First-principles data

At the DFT (r2SCAN) level, tetragonal NdOsSi$_3$ (I4mm) shows a DOS at the Fermi level of 0.34 per eV per atom. According to DFT (r2SCAN), tetragonal Sr$_2$NiIr$_3$Ga$_4$ (P-4m2) has a DOS at the Fermi level of 0.38 per eV per atom. According to DFT (r2SCAN), rhombohedral CaNiSi$_2$ (R-3m) has a DOS at the Fermi level of 0.27 per eV per atom. At the DFT (r2SCAN) level, La15Mg4In (P4/mmm) shows a DOS at the Fermi level of 1.24 per eV per atom. At the DFT (r2SCAN) level, La4AuGe3 (Pmm2) shows a DOS at the Fermi level of 0.51 per eV per atom. According to DFT (r2SCAN), tetragonal CeZn$_2$Ga$_2$ (I4/mmm) has a DOS at the Fermi level of 0.42 per eV per atom. At the DFT (r2SCAN) level, cubic Ta$_3$Al (Pm-3n) shows a DOS at the Fermi level of 1.35 per eV per atom. At the r²SCAN+rVV10 level, Cs3TlU2Te6 (C2/m) shows a DOS at the Fermi level of 0.19 per eV per atom. At the DFT (r2SCAN) level, monoclinic TiVW$_4$ (C2/m) shows a DOS at the Fermi level of 0.82 per eV per atom. At the DFT (r2SCAN) level, HfZrCS (P-3m1) shows a DOS at the Fermi level of 0.16 per eV per atom. According to DFT (r2SCAN), hexagonal SrPt$_3$Ge$_2$ (P6/mmm) has a DOS at the Fermi level of 0.69 per eV per atom. According to DFT (r2SCAN), rhombohedral Y$_2$Co$_{15}$Al$_2$ (R-3m) has a DOS at the Fermi level of 0.67 per eV per atom. At the DFT (r2SCAN) level, CaRu2As2 (I4/mmm) shows a DOS at the Fermi level of 0.27 per eV per atom. At the DFT (r2SCAN) level, orthorhombic Sc$_6$Co$_2$Sn (Immm) shows a DOS at the Fermi level of 0.55 per eV per atom. At the DFT (r2SCAN) level, trigonal Zr$_{10}$Ga$_6$N (P-31m) shows a DOS at the Fermi level of 0.87 per eV per atom. At the DFT (r2SCAN) level, hexagonal barium iridate (BaIrO$_3$) (P6$_3$/mmc) shows a DOS at the Fermi level of 0.47 per eV per atom. At the DFT (r2SCAN) level, Ba3Mg7Zn4 (C2/m) shows a DOS at the Fermi level of 0.52 per eV per atom. According to DFT (r2SCAN), monoclinic K$_3$Tl$_3$RuO$_8$ (C2/m) has a DOS at the Fermi level of 0.11 per eV per atom. At the DFT (r2SCAN) level, cubic Yb$_6$Cu$_{16}$Al$_7$ (Fm-3m) shows a DOS at the Fermi level of 1.00 per eV per atom. According to DFT (r2SCAN), monoclinic Ag$_3$In$_2$Ga$_5$ (C2/c) has a DOS at the Fermi level of 0.33 per eV per atom. At the DFT (r2SCAN) level, tetragonal ScMn$_2$Al (P4mm) shows a DOS at the Fermi level of 0.42 per eV per atom. At the DFT (r2SCAN) level, CeGa (Cmcm) shows a DOS at the Fermi level of 1.07 per eV per atom. According to DFT (r2SCAN), monoclinic CuAgAuZn$_3$ (P2$_1$/m) has a DOS at the Fermi level of 0.26 per eV per atom. At the DFT (r2SCAN) level, PdCuAg14 (Amm2) shows a DOS at the Fermi level of 0.30 per eV per atom.